Computed values

Crystal, Space group, Functional, "MFP below which phonons contribute 50% of κ_lat at 300 K (HSE06, BTE) [nm]", Four-phonon scattering rate normalized to the total rate for heat-carrying phonons at 300 K (BTE at the HSE06 level) [%]
monoclinic InCu2Se3, "Cc, monoclinic", HSE06 hybrid DFT, 95.7, 16.5